Calculated properties

[DFT-PBEsol] AgSn5 (space group Cmmm) (remark: doubtful: it relaxed to a cell whose proportions differ from the given one's by over 8%): cell volume V (12 atoms) = 296.9 Å³
[DFT-r2SCAN] CaPdAlSi2 (space group I-4m2): conventional cell volume (10 atoms) = 175.2 Å³, volume per atom = 17.52 Å³
[rev-vdW-DF2] Re4Se5Te3 (space group P3m1) (remark: doubtful: it relaxed to a cell whose proportions differ from the given one's by over 8%): unit cell volume = 260.4 Å³, number of formula units Z = 1, volume per atom = 21.70 Å³
[DFT-PBEsol] ordered PbS0.5Se0.5 (space group R-3m): unit-cell volume (hexagonal axes) = 323.5 Å³, number of atoms in the cell = 12
[DFT-PBEsol] SrMg3Ge2 (space group Pn-3m): unit cell volume (12 atoms) = 310.8 Å³
[DFT-r2SCAN] SrNi2Zn3 (space group Cmcm): cell volume V = 406.5 Å³, number of formula units Z = 4, volume per atom = 16.94 Å³
[DFT-r2SCAN] GaZrO4 (space group P-1): cell volume (48 atoms) = 596.2 Å³
[r2SCAN+rVV10] CaLaYPo4 (space group Cm): unit cell volume = 536.5 Å³, number of formula units Z = 2, volume per atom = 38.32 Å³
[r2SCANh] Zn8TiSn15O40 (space group Cm): unit cell volume = 1642 Å³, number of formula units Z = 2
[DFT-PBEsol] Pd3AgCoIn (space group P3m1): unit cell volume (6 atoms) = 91.38 Å³, volume per atom = 15.23 Å³
[DFT-r2SCAN] BaTiNb2O8 (space group C2/m): cell volume V (24 atoms) = 398.6 Å³, volume per atom = 16.61 Å³
[LAK] SrSbAsO6 (space group P312): conventional cell volume = 122.9 Å³, number of formula units Z = 1, volume per atom = 13.66 Å³
[r2SCAN+rVV10] SnPbSSe (space group Pmc21): unit cell volume = 211.7 Å³, number of formula units Z = 2
[RPBE] Bi4Ge3O12 (BGO) (space group I-43d): volume of the unit cell = 1298 Å³, number of formula units Z = 4
[DFT-r2SCAN] Na2B2Se7 (space group C2/c): unit cell volume (44 atoms) = 1057 Å³
[DFT-r2SCAN] rock-salt CaTe (space group Fm-3m): cell volume = 259.9 Å³, number of formula units Z = 4